Simulation summary

We ran r2SCAN+U on ReCoF6 (space group R-3) and found that its mean atomic volume is 13.0 Å³ per atom.